Computed values

Compound; Symmetry; System; Theory; Result
C₂₂H₂₄Cl₂N₂O₄; P1̄, No. 2; -; r2SCAN+rVV10; "electron density of states mass 20 m_e; effective density of conduction states at 300 K 2.2e+21 per cm³; distance to the next conduction band 0.39 eV; hole density of states mass 16 m_e; effective density of valence states at 300 K 1.6e+21 per cm³; distance to the next valence band 0.70 eV"
RbMnO2; P-1; (010) surface, ending in Rb over Rb and 3 O; r2SCAN+U; moment within spheres of topmost atoms (Mn) 3.23 μB
Y₇Pt₂S₂; Imm2, No. 44; -; r2SCAN; states at the Fermi level 0.71 per eV per atom
La₄Co₃; R3̄m, No. 166; -; r2SCAN; "elastic constant (C11) 68.9 GPa; elastic constant (C12) 26.9 GPa; elastic constant (C13) 35.9 GPa; elastic constant (C33) 59.8 GPa; elastic constant (C44) 34.0 GPa; elastic constant (C14) 15.7 GPa"